First-principles data

- hexagonal TaC (tantalum monocarbide) (space group #194): r2SCAN+rVV10 width of the photon-energy interval showing hyperbolic behaviour 0.00 eV, C* 19, CIELAB L* 78, color coordinate a* 2, yellowness (b*) 19, minimum plasma frequency over polarization directions 4.04 eV
- hexagonal BaAs (space group #189), temp. 300 K: r2SCAN+rVV10 phonon frequency at 50% of cumulative κ_lat (grain size 100 nm) 50 cm-1, phonon frequency at 90% of cumulative κ_lat (grain size 100 nm) 98 cm-1
- tetragonal Y4SbTe7 (space group #115): r2SCAN+rVV10 λ_dip (reflectance) 600 nm, reflectance at the dip 27 %
- orthorhombic Sc5Ge2Te2 (space group #64), point defect Sn_Ge, 1/8 substitution: PBEsol mean density of states in a window of roughly ±0.4 eV centred on EF 0.812 states/eV per atom
- Ti2TaSn (space group Ama2): PBEsol min. optical phonon freq. at Γ (imag. as negative) 70.39 cm-1
- tetragonal Y4AlSe3 (space group #139): r2SCAN mean atomic volume 24.9 A^3/atom
- MgTiSiO5 (space group Cc), holes: HSE06+SOC thermopower at 900 K for a doping level of 1e+18 cm⁻³ 861 uV/K, thermopower at 900 K for a doping level of 1e+19 cm⁻³ 663 uV/K, thermopower at 900 K for a doping level of 1e+20 cm⁻³ 464 uV/K, thermopower at 900 K for a doping level of 1e+21 cm⁻³ 266 uV/K
- monoclinic C2H8Li2N8O8 (space group #15): HSE06 theoretical direct band gap 2.45 eV, theoretical band gap with SOC 2.38 eV